InGa7As8 (F-43m), interstitial As
functional: r2SCAN with HSE06 band edges
donor level (+1/0) above E$_{v}$: 0.75 eV
donor level (+1/0) below E$_{c}$: 0.30 eV
acceptor level (0/−1) above E$_{v}$: 0.88 eV
acceptor level (0/−1) below E$_{c}$: 0.17 eV

amorphous Ta$_{0.2857}$O$_{0.7143}$, native O interstitial, site-averaged
functional: HSE
remark: this method failed its lab check; a learned potential made the glass
donor level (+1/0) above E$_{v}$: 1.85 eV
donor level (+1/0) below E$_{c}$: 3.03 eV
acceptor level (0/−1) above E$_{v}$: 2.44 eV
acceptor level (0/−1) below E$_{c}$: 2.45 eV
double acceptor level (−1/−2) above E$_{v}$: 1.61 eV
double acceptor level (−1/−2) below E$_{c}$: 3.28 eV

CaAg$_{2}$SiSe$_{4}$ (I222), F-on-Se substitution
functional: r2SCAN+rVV10 with HSE06 band edges
transition level (+1/−1) above E$_{v}$: 0.22 eV
transition level (+1/−1) below E$_{c}$: 0.59 eV

Sr$_{3}$Al$_{2}$P$_{4}$ (C2/c), missing Al atom
functional: r2SCAN with HSE06 band edges
remark: further charges may be stable
transition level (+3/+1) above E$_{v}$: 0.42 eV
transition level (+3/+1) below E$_{c}$: 1.55 eV
transition level (+1/−3) above E$_{v}$: 0.92 eV
transition level (+1/−3) below E$_{c}$: 1.06 eV

Ba3Y2O6 (I4/mmm), Zr on Y's site
functional: HSE
donor level (+1/0) above E$_{v}$: 3.47 eV
donor level (+1/0) below E$_{c}$: 0.51 eV

alpha-Al2O3 (R-3c), Si on Al's site next to Zn on Al's site
functional: r²SCAN
double donor level (+2/+1) above E$_{v}$: -0.20 eV
donor level (+1/0) above E$_{v}$: 0.30 eV
transition level (0/−2) above E$_{v}$: 6.62 eV

zinc-blende CdTe (F-43m), In on Cd's site
functional: HSE
donor level (+1/0) above E$_{v}$: 1.56 eV
donor level (+1/0) below E$_{c}$: 0.01 eV
experimental value: CdTe (F-43m): defect level below the conduction band = 14 meV, or 0.014 eV (for In, donor)

LiTaO3 (Pnma), Ta on Li's site
functional: HSE
transition level (+4/+3) above E$_{v}$: 3.12 eV
transition level (+4/+3) below E$_{c}$: 1.12 eV
triple donor level (+3/+2) above E$_{v}$: 3.71 eV
triple donor level (+3/+2) below E$_{c}$: 0.53 eV

Fr$_{3}$Lu(PO$_{4}$)$_{2}$ (P$\bar{3}$m1), Zr-on-Lu substitution
functional: DD-RSH-CAM
donor level (+1/0) above E$_{v}$: 6.18 eV
donor level (+1/0) below E$_{c}$: 2.05 eV
acceptor level (0/−1) above E$_{v}$: 7.60 eV
acceptor level (0/−1) below E$_{c}$: 0.63 eV

GaN, C-on-Ga substitution complexed with a Sc-on-Ga substitution
functional: r²SCAN
double donor level (+2/+1) above E$_{v}$: -0.09 eV
donor level (+1/0) above E$_{v}$: 2.49 eV

NaPrTe$_{2}$ (Fd$\bar{3}$m), Sb-on-Te substitution
functional: r2SCAN+rVV10 with HSE06 band edges
remark: further charges may be stable; 4f levels left out
acceptor level (0/−1) above E$_{v}$: 0.67 eV
acceptor level (0/−1) below E$_{c}$: 0.95 eV

Bi$_{2}$Ti$_{2}$O$_{7}$ (C2/m), vanadium-on-Ti substitution
functional: r2SCAN with HSE06 band edges
donor level (+1/0) above E$_{v}$: 2.56 eV
donor level (+1/0) below E$_{c}$: 1.29 eV
acceptor level (0/−1) above E$_{v}$: 2.80 eV
acceptor level (0/−1) below E$_{c}$: 1.06 eV

WSeS (P$\bar{3}$m1), F-on-Se substitution
functional: HSE
donor level (+1/0) above E$_{v}$: 0.50 eV
donor level (+1/0) below E$_{c}$: 0.89 eV

In$_{2}$Se$_{2}$S (C2/m), H at an interstitial site
functional: HSE
remark: The perfect crystal gains by a distortion that a defect or a carrier set off in another calculation, so it is probably unstable at 0 K, and these numbers are for the undistorted form
transition level (+1/−1) above E$_{v}$: 1.86 eV
transition level (+1/−1) below E$_{c}$: 0.13 eV

BeP$_{2}$ (C2/c), S-on-P substitution, Wyckoff position 8f (0.17, 0.06, 0.92)
functional: r2SCAN with HSE06 band edges
donor level (+1/0) above E$_{v}$: 0.95 eV
donor level (+1/0) below E$_{c}$: 0.60 eV

β-Ca$_{3}$Al$_{2}$N$_{4}$, H at an interstitial site
functional: r2SCAN with HSE06 band edges
remark: further charges may be stable
transition level (+1/−1) above E$_{v}$: 2.23 eV
transition level (+1/−1) below E$_{c}$: 1.52 eV